Calculated properties

We ran r²SCAN on Li2HfF6 (P-31m) and found that its density is 5.20 g/cm³ and its cohesive energy is 5.36 eV/atom.
We ran r²SCAN on Lu2O2Te (P-3m1) and found that its formation energy is -3.1 eV per atom.
When TlSbSe2 (P1) is calculated with r²SCAN+rVV10, the magnetic moment is 0.0 μB per atom.
When LuSBr (Pmmn) is calculated with r²SCAN+D4, the density is 5.63 g/cm³ and the energy above competing phases is -15 meV/atom. Experimentally, it has a density of 5.67 g/cm³ (FeOCl type, X-ray density).